DFT results

r²SCAN+SOC predicts that holes in Al2MoO6 (space group P42/mnm) (remark: The undoped crystal's own electrons and holes change the coefficient by 10 μV/K or more up to 10¹⁸ per cm³ at 900 K, and the second set's often at heavier doping and lower temperature too. Those values hang on the gap, and on giving electrons and holes the same relaxation time. r2SCAN usually makes a gap too narrow. HSE06 gives these bands a gap of 2.21 eV) has a maximum PF/τ at room temperature of 5.6 ×10¹⁰ W/(m K² s), a maximum PF/τ at 600 K of 15 ×10¹⁰ W/(m K² s) and a maximum PF/τ at 900 K of 25 ×10¹⁰ W/(m K² s).
r²SCAN+SOC predicts that electrons in HgGeS (space group P3m1) (remark: The undoped crystal's own electrons and holes change the coefficient by 10 μV/K or more up to 10¹⁹ per cm³ at 900 K, and the second set's often at heavier doping and lower temperature too. Those values hang on the gap, and on giving electrons and holes the same relaxation time. r2SCAN usually makes a gap too narrow. HSE06 gives these bands a gap of 0.94 eV) has a maximum PF/τ at room temperature of 11 ×10¹⁰ W/(m K² s), a maximum PF/τ at 600 K of 29 ×10¹⁰ W/(m K² s) and a maximum PF/τ at 900 K of 61 ×10¹⁰ W/(m K² s).
HSE06+SOC gives holes in Sr3W2O9 (space group R-3c) a maximum PF/τ at room temperature of 6.7 ×10¹⁰ W/(m K² s), a maximum PF/τ at 600 K of 11 ×10¹⁰ W/(m K² s) and a maximum PF/τ at 900 K of 12 ×10¹⁰ W/(m K² s).
r²SCAN+SOC predicts that electrons in BaAl4S7 (space group Pmn2_1) has a (PF/τ)_max (300 K, abs(S) ≥ 100 μV/K) of 4.6 ×10¹⁰ W/(m K² s) and a (PF/τ)_max (600 K, abs(S) ≥ 100 μV/K) of 23 ×10¹⁰ W/(m K² s).
r²SCAN+SOC gives electrons in LiNbO3-type PbZnO3 (space group R3c) (remark: The undoped crystal's own electrons and holes change the coefficient by 10 μV/K or more up to 10¹⁸ per cm³ at 300 K, up to 10¹⁹ at 600 K and up to 10¹⁹ at 900 K, and the second set's often at heavier doping and lower temperature too. Those values hang on the gap, and on giving electrons and holes the same relaxation time. r2SCAN usually makes a gap too narrow. HSE06 gives these bands a gap of 1.19 eV) a (PF/τ)_max (900 K, abs(S) ≥ 100 μV/K) of 7.5 ×10¹⁰ W/(m K² s).
r²SCAN+SOC predicts that electrons in triclinic CaGe2O5 has a maximum PF/τ at room temperature of 2.5 ×10¹⁰ W/(m K² s), a maximum PF/τ at 600 K of 6.8 ×10¹⁰ W/(m K² s) and a maximum PF/τ at 900 K of 12 ×10¹⁰ W/(m K² s).
r²SCAN+SOC gives electrons in half-Heusler HoNiBi (remark: The undoped crystal's own electrons and holes change the coefficient by 10 μV/K or more up to 10¹⁸ per cm³ at 300 K, up to 10²⁰ at 600 K and up to 10²⁰ at 900 K, and the second set's often at heavier doping and lower temperature too. Those values hang on the gap, and on giving electrons and holes the same relaxation time. In the DFT code and without spin-orbit coupling, HSE06 gives these bands a gap of 0.30 eV) a maximum PF/τ at room temperature of 23 ×10¹⁰ W/(m K² s), a maximum PF/τ at 600 K of 57 ×10¹⁰ W/(m K² s) and a maximum PF/τ at 900 K of 95 ×10¹⁰ W/(m K² s).
HSE06+SOC predicts that holes in α-lanthanum disulphide (space group P2_1/c) has a maximum PF/τ at room temperature of 20 ×10¹⁰ W/(m K² s), a maximum PF/τ at 600 K of 39 ×10¹⁰ W/(m K² s) and a maximum PF/τ at 900 K of 54 ×10¹⁰ W/(m K² s).
r²SCAN+SOC gives holes in Cd4OS3 (space group Pmn21) (remark: The undoped crystal's own electrons and holes change the coefficient by 10 μV/K or more up to 10¹⁸ per cm³ at 900 K, and the second set's often at heavier doping and lower temperature too. Those values hang on the gap, and on giving electrons and holes the same relaxation time. r2SCAN usually makes a gap too narrow. HSE06 gives these bands a gap of 1.77 eV) a maximum PF/τ at room temperature of 11 ×10¹⁰ W/(m K² s), a maximum PF/τ at 600 K of 29 ×10¹⁰ W/(m K² s) and a maximum PF/τ at 900 K of 43 ×10¹⁰ W/(m K² s).
r²SCAN+SOC predicts that electrons in PbSeO3 (space group P21/m) has a (PF/τ)_max (600 K, abs(S) ≥ 100 μV/K) of 10 ×10¹⁰ W/(m K² s).
r²SCAN+SOC predicts that electrons in ordered Sr0.5Ca0.5O (space group I4_1/amd) has a (PF/τ)_max (300 K, abs(S) ≥ 100 μV/K) of 10 ×10¹⁰ W/(m K² s).
HSE06+SOC gives holes in Ba3Te2Se (space group Immm) a maximum PF/τ at room temperature of 7.3 ×10¹⁰ W/(m K² s), a maximum PF/τ at 600 K of 23 ×10¹⁰ W/(m K² s) and a maximum PF/τ at 900 K of 38 ×10¹⁰ W/(m K² s).
r²SCAN+SOC gives electrons in MgZn2Se3 (space group Cc) a maximum PF/τ at room temperature of 1.6 ×10¹⁰ W/(m K² s), a maximum PF/τ at 600 K of 4.4 ×10¹⁰ W/(m K² s) and a maximum PF/τ at 900 K of 7.9 ×10¹⁰ W/(m K² s).
HSE06+SOC predicts that electrons in InSbSe (space group Cm) has a (PF/τ)_max (300 K, abs(S) ≥ 100 μV/K) of 2.1 ×10¹⁰ W/(m K² s) and a (PF/τ)_max (600 K, abs(S) ≥ 100 μV/K) of 17 ×10¹⁰ W/(m K² s).
HSE06+SOC gives electrons in GaAlSe3 (space group Cc) a maximum PF/τ at room temperature of 7.1 ×10¹⁰ W/(m K² s), a maximum PF/τ at 600 K of 22 ×10¹⁰ W/(m K² s) and a maximum PF/τ at 900 K of 39 ×10¹⁰ W/(m K² s).
HSE06+SOC predicts that holes in silver yttrium double molybdate (YAgMo2O8) (space group C2/m) has a maximum PF/τ at room temperature of 12 ×10¹⁰ W/(m K² s), a maximum PF/τ at 600 K of 18 ×10¹⁰ W/(m K² s) and a maximum PF/τ at 900 K of 19 ×10¹⁰ W/(m K² s).
r²SCAN+SOC predicts that electrons in tetragonal yttrium oxide fluoride has a maximum PF/τ at room temperature of 3.1 ×10¹⁰ W/(m K² s), a maximum PF/τ at 600 K of 8.5 ×10¹⁰ W/(m K² s) and a maximum PF/τ at 900 K of 15 ×10¹⁰ W/(m K² s).
r²SCAN+SOC gives electrons in ScAl7N8 (space group Cm) a maximum PF/τ at room temperature of 5.1 ×10¹⁰ W/(m K² s), a maximum PF/τ at 600 K of 16 ×10¹⁰ W/(m K² s) and a maximum PF/τ at 900 K of 28 ×10¹⁰ W/(m K² s).
r²SCAN+SOC predicts that electrons in TeSe2O6 (space group P2_1/c) has a (PF/τ)_max (300 K, abs(S) ≥ 100 μV/K) of 4.9 ×10¹⁰ W/(m K² s).
HSE06+SOC predicts that holes in strontium yttrate (SrY2O4) (space group Fd-3m) has a maximum PF/τ at room temperature of 35 ×10¹⁰ W/(m K² s), a maximum PF/τ at 600 K of 52 ×10¹⁰ W/(m K² s) and a maximum PF/τ at 900 K of 54 ×10¹⁰ W/(m K² s).
HSE06+SOC predicts that electrons in α-trisilicon tetranitride has a maximum PF/τ at room temperature of 7.1 ×10¹⁰ W/(m K² s), a maximum PF/τ at 600 K of 21 ×10¹⁰ W/(m K² s) and a maximum PF/τ at 900 K of 36 ×10¹⁰ W/(m K² s).
HSE06+SOC gives electrons in BaSr2(AsO4)2 (space group R-3m) a maximum PF/τ at room temperature of 2.6 ×10¹⁰ W/(m K² s), a maximum PF/τ at 600 K of 7.3 ×10¹⁰ W/(m K² s) and a maximum PF/τ at 900 K of 13 ×10¹⁰ W/(m K² s).
r²SCAN+SOC gives electrons in BaSnV2O8 (space group C2/m) a maximum PF/τ at room temperature of 16 ×10¹⁰ W/(m K² s), a maximum PF/τ at 600 K of 24 ×10¹⁰ W/(m K² s) and a maximum PF/τ at 900 K of 25 ×10¹⁰ W/(m K² s).
r²SCAN+SOC predicts that holes in In5As3Se3 (space group Pmm2) (remark: The undoped crystal's own electrons and holes change the coefficient by 10 μV/K or more up to 10¹⁹ per cm³ at 600 K and up to 10¹⁹ at 900 K, and the second set's often at heavier doping and lower temperature too. Those values, of which some even have their sign reversed, hang on the gap, and on giving electrons and holes the same relaxation time. r2SCAN usually makes a gap too narrow. HSE06 gives these bands a gap of 0.85 eV) has a maximum PF/τ at room temperature of 5.7 ×10¹⁰ W/(m K² s), a maximum PF/τ at 600 K of 11 ×10¹⁰ W/(m K² s) and a maximum PF/τ at 900 K of 17 ×10¹⁰ W/(m K² s).
r²SCAN+SOC gives holes in CuHg2GaTe4 (space group I-42m) (remark: The undoped crystal's own electrons and holes change the coefficient by 10 μV/K or more up to 10¹⁹ per cm³ at 300 K, up to 10¹⁹ at 600 K and up to 10²⁰ at 900 K, and the second set's often at heavier doping and lower temperature too. Those values, of which some even have their sign reversed, hang on the gap, and on giving electrons and holes the same relaxation time. r2SCAN usually makes a gap too narrow) a maximum PF/τ at room temperature of 4.5 ×10¹⁰ W/(m K² s), a maximum PF/τ at 600 K of 14 ×10¹⁰ W/(m K² s) and a maximum PF/τ at 900 K of 28 ×10¹⁰ W/(m K² s).
r²SCAN+SOC gives electrons in SrBiO3 (space group C2/c) (remark: The undoped crystal's own electrons and holes change the coefficient by 10 μV/K or more up to 10¹⁸ per cm³ at 900 K, and the second set's often at heavier doping and lower temperature too. Those values hang on the gap, and on giving electrons and holes the same relaxation time. r2SCAN usually makes a gap too narrow. HSE06 gives these bands a gap of 1.29 eV) a maximum PF/τ at room temperature of 5.9 ×10¹⁰ W/(m K² s), a maximum PF/τ at 600 K of 18 ×10¹⁰ W/(m K² s) and a maximum PF/τ at 900 K of 32 ×10¹⁰ W/(m K² s).
r²SCAN+SOC gives holes in Ca3La4O9 (space group R3) a maximum PF/τ at room temperature of 9.4 ×10¹⁰ W/(m K² s), a maximum PF/τ at 600 K of 11 ×10¹⁰ W/(m K² s) and a maximum PF/τ at 900 K of 11 ×10¹⁰ W/(m K² s).
HSE06+SOC gives electrons in Li2Ti3O7 (space group P21/m) a maximum PF/τ at room temperature of 9.7 ×10¹⁰ W/(m K² s), a maximum PF/τ at 600 K of 17 ×10¹⁰ W/(m K² s) and a maximum PF/τ at 900 K of 21 ×10¹⁰ W/(m K² s).
r²SCAN+SOC gives electrons in TlHg5Cl11 (space group C2/m) a maximum PF/τ at room temperature of 4.1 ×10¹⁰ W/(m K² s), a maximum PF/τ at 600 K of 11 ×10¹⁰ W/(m K² s) and a maximum PF/τ at 900 K of 18 ×10¹⁰ W/(m K² s).
r²SCAN+SOC gives electrons in SrCa3Hf4O12 (space group Pm) a (PF/τ)_max (300 K, abs(S) ≥ 100 μV/K) of 6.7 ×10¹⁰ W/(m K² s).
r²SCAN+SOC predicts that electrons in ScGaS3 (space group Pnma) has a maximum PF/τ at room temperature of 11 ×10¹⁰ W/(m K² s), a maximum PF/τ at 600 K of 28 ×10¹⁰ W/(m K² s) and a maximum PF/τ at 900 K of 39 ×10¹⁰ W/(m K² s).
r²SCAN+SOC predicts that holes in Zn2OS (space group I-42d) has a maximum PF/τ at room temperature of 10 ×10¹⁰ W/(m K² s), a maximum PF/τ at 600 K of 35 ×10¹⁰ W/(m K² s) and a maximum PF/τ at 900 K of 59 ×10¹⁰ W/(m K² s).